Simulation summary

barium copper oxide Ba3Cu2O5 (Immm)
functional: r2SCAN
mean-field critical temperature: 401 K
Weiss constant θ: -305 K
total magnon bandwidth W_mag: 396 meV
highest magnon speed: 250 km s⁻¹

Y4ZrCu5 intermetallic (P4/mmm)
functional: r2SCAN
mean-field critical temperature: 97 K
Weiss constant θ: 97 K
total magnon bandwidth W_mag: 137 meV

magnesium nickel palladium oxide Mg3Ni3PdO8 (R-3m)
functional: r2SCAN+U
mean-field critical temperature: 33 K
Weiss constant θ: 18 K
total magnon bandwidth W_mag: 16 meV
highest magnon speed: 1.4 km s⁻¹

Na2Mn(SO4)2·2H2O (P2_1/c)
functional: r2SCAN+U
mean-field critical temperature: 7.0 K
Weiss constant θ: -7.1 K

Co2Ga2Sn (P-3m1)
functional: r2SCAN
remark: The state that began with all its spins parallel has lost its moments, and lies 4.9 meV per spin above this order in r2SCAN, which is far less than parallel spins do in the model. So its spins don't follow the model, and none of these values can be relied on
mean-field critical temperature: 132 K
total magnon bandwidth W_mag: 252 meV
highest magnon speed: 63 km s⁻¹

BiCu3O2(SeO3)2Br (Pmmn)
functional: r2SCAN+U+rVV10
mean-field critical temperature: 55 K
Weiss constant θ: 55 K

BaCrO8P2 (P-3)
functional: r2SCAN+U
mean-field critical temperature: 33 K
Weiss constant θ: 32 K

aluminum titanium bromide Al2TiBr8 (Pnnm)
functional: r2SCAN+U+rVV10
mean-field critical temperature: 6.0 K
Weiss constant θ: -5.7 K
total magnon bandwidth W_mag: 1.6 meV
highest magnon speed: 1.5 km s⁻¹

lanthanum titanium selenide La3TiSe6 (Cmc2_1)
functional: r2SCAN
mean-field critical temperature: 15 K
Weiss constant θ: 15 K
total magnon bandwidth W_mag: 12 meV
micromagnetic exchange constant: 0.09 pJ/m

potassium iron fluoride K4Fe3F12 (C2/m)
functional: r2SCAN+U
mean-field critical temperature: 190 K
Weiss constant θ: -179 K

AgPdTi2F11 (C2/m)
functional: r2SCAN
mean-field critical temperature: 24 K
Weiss constant θ: -22 K
total magnon bandwidth W_mag: 6.2 meV
highest magnon speed: 6.2 km s⁻¹
lowest magnon propagation speed: 0.28 km s⁻¹